DFT results

Calculations on Sc5CoIn2 (Pbam) with r²SCAN yield an average partial charge on scandium by Bader partitioning of 1.30 e, an average partial charge on cobalt by Bader partitioning of -2.33 e and an average partial charge on indium by Bader partitioning of -2.09 e.

With r²SCAN, we obtain for CsK₂In₃F₁₂ (R3̄m) an average partial charge on cesium by Bader partitioning of 0.93 e, an average partial charge on potassium by Bader partitioning of 0.93 e, an average partial charge on indium by Bader partitioning of 2.20 e and an average partial charge on fluorine by Bader partitioning of -0.78 e.

Calculations on NiGe₂P₃ (Imm2) with r²SCAN yield an average partial charge on nickel by Bader partitioning of 0.12 e, an average partial charge on germanium by Bader partitioning of 0.68 e and an average partial charge on phosphorus by Bader partitioning of -0.49 e.

Calculations on KNp6O18 (P1) with r²SCAN+U yield an average partial charge on potassium by Bader partitioning of 0.92 e, an average partial charge on neptunium by Bader partitioning of 2.88 e and an average partial charge on oxygen by Bader partitioning of -1.01 e.

With r²SCAN, we obtain for BaSrF2 (R-3m) an average partial charge on barium by Bader partitioning of 1.45 e and an average partial charge on fluorine by Bader partitioning of -0.90 e.

Calculations on Hf₄Ni₁₅Sn (P4/mmm) with r²SCAN yield an average partial charge on hafnium by Bader partitioning of 1.60 e, an average partial charge on nickel by Bader partitioning of -0.46 e and an average partial charge on tin by Bader partitioning of 0.55 e.

With r²SCAN, we obtain for Ni₂RhSn₄ (R3̄m) an average partial charge on nickel by Bader partitioning of -0.46 e, an average partial charge on rhodium by Bader partitioning of -0.76 e and an average partial charge on tin by Bader partitioning of 0.42 e.

Calculations on TaNi4Ga (C2/m) with r²SCAN yield an average partial charge on tantalum by Bader partitioning of 1.21 e, an average partial charge on nickel by Bader partitioning of -0.36 e and an average partial charge on gallium by Bader partitioning of 0.22 e.